Calculated properties

[r2SCAN+rVV10] BaHf(BO3)2 [No. 148]: total spin moment = 0.00 μB per formula unit
[r2SCAN+rVV10] K2Ag2SiTe4 [No. 72]: total magnetic moment = 0.00 μB/formula unit
[AM05] Fe5Rh4Ni [No. 83] (remark: another spin order may be lower): total spin moment per formula unit = 20.23 μB
[PBE+U] Rb2NiP2O7 [No. 8] (remark: another spin order may be lower): total spin moment = 2.00 μB per formula unit
[r2SCAN+rVV10] KBe2NpBr8 [R-3]: total spin moment = 4.00 μB per formula unit
[r2SCAN+rVV10] Zn2Sc2S5 [Cc]: net magnetic moment = 0.00 μB/formula unit
[DFT-r2SCAN] TlHg4Se5 [No. 160]: total magnetic moment = 0.00 μB/formula unit
[DFT-r2SCAN] TlSbTe2 [No. 166]: magnetic moment = 0.00 μB per formula unit
[r2SCAN+rVV10] LaAl3Te6 [No. 12]: total spin moment per formula unit = 0.00 μB
[r2SCAN+U] Hg2VF6 [Imma]: magnetic moment = 0.00 μB/formula unit
[DFT-r2SCAN] Ti5Nb5Ge6 [No. 38]: magnetic moment per formula unit = 0.00 μB
[DFT-PBE] quadruple perovskite CaCu3Mn4O12 [Im-3]: total spin moment = 9.01 μB/formula unit
[optPBE-vdW] GdPdSn2 [No. 129] (remark: another spin order may be lower): total spin moment per formula unit = 7.04 μB
[DFT-r2SCAN] RbHSe [P4/nmm]: magnetic moment = 0.00 μB/formula unit
[DFT-r2SCAN] ZnBeSe2 [No. 186]: net moment per formula unit = 0.00 μB
[DFT-HSE06] AlTaN2 [No. 194]: total magnetic moment = 0.00 μB/formula unit
[DFT-HSE06] Au3AsS4 [No. 31]: total magnetic moment = 0.00 μB/formula unit
[r2SCAN+U] Li2MnVO4 [P2/m] (remark: the magnetic order is undecided): magnetic moment per formula unit = 6.0 μB
[DFT-r2SCAN] Nd2Co2Al [No. 71] (remark: 4f moments left out): magnetic moment per formula unit = 2.33 μB
[r2SCAN+rVV10] Cd3Bi4Sb2 [No. 2]: total spin moment = 0.00 μB per formula unit
[DFT-r2SCAN] MnFe5 [P2/m] (remark: doubtful: the cell isn't fully relaxed; another spin order may be lower): magnetic moment = 16.41 μB per formula unit
[r2SCAN+rVV10] CaPbBr4 [No. 12]: magnetic moment = 0.00 μB/formula unit
[DFT-r2SCAN] BeTeO4 [No. 82]: magnetic moment per formula unit = 0.00 μB
[DFT-r2SCAN] V2SF2 [No. 160]: magnetic moment = 0.00 μB per formula unit